formula & symmetry & system & theory & remark & result \\
\hline
Sc9InAl2 & P4/mmm & - & r²SCAN & - & formation enthalpy -0.3 eV per atom \\
tetragonal ScZrSb₂ & I4₁/amd & - & r2SCAN+rVV10 & - & average volume per atom 25 Å³ per atom \\
triclinic Hf₃TiO₈ & P1̄ & - & r²SCAN & - & maximum phonon frequency 816 cm-1; highest longitudinal-optic mode frequency at the Brillouin zone centre 815 cm-1; first moment of the normalized phonon density of states 376 cm-1; ΘD from the first moment of the phonon DOS 720 K; widest gap in the phonon density of states 0 cm-1; ZPVE 69.8 meV per atom \\
CaF2-type CoSi₂ & - & iridium incorporated on the silicon sublattice, 1 in 32 & HISS & - & electronic density of states near the Fermi level (within about 0.4 eV) 0.242 states/eV per atom \\
tetragonal Sr₃GaHO₄ & I4/mcm & - & r²SCAN & - & formation enthalpy -2.4 eV per atom \\
monoclinic Lu(SeO₃)F & P2₁/m & hafnium incorporated on the lutetium sublattice & HSE06 & - & (1+/0) charge transition level above the VBM 3.84 eV; (1+/0) charge transition level below the CBM 1.57 eV; (0/1−) charge transition level above the VBM 3.87 eV; (0/1−) charge transition level below the CBM 1.54 eV \\
monoclinic Mg₄WTe₃O₁₆ & C2 & -3% biaxial strain in the (001) plane & HSE06 & - & longest Te bond length in the first coordination shell 1.995 Å; (001) out-of-plane strain 1.755 % \\
monoclinic Ca₃Ru₂O₇ (010) & P2/c & top layer 2 O, then O & r²SCAN & - & isotropic part of the surface stress tensor (positive for tension) 1.3 N/m \\
VSi2O6 & C2/c & - & r2SCAN+U & - & magnetisation μ0M 0.11 T \\
tetragonal CuGa₄As₃Te₂ & I4̄m2 & - & r2SCAN+rVV10 & - & average volume per atom 24 Å³ per atom \\
monoclinic In₂Ga₂AsSbP₂ & Pm & - & r²SCAN & - & lowest optical phonon frequency at Γ (imaginary shown as negative) 48.37 cm-1 \\
monoclinic AgPO₂ & Pm & - & MACE-MPA-0+D3(BJ) (machine-learned potential) & doubtful: it relaxed to a cell whose proportions differ from the given one's by over 8% & formation enthalpy -1.2 eV per atom \\